Calculated properties

Within r2SCAN+rVV10, alpha-GaGeTe is found to have a cell volume V (hexagonal axes) of 498.1 Å³, a number of atoms in the cell of 18 and a volume per atom of 27.67 Å³.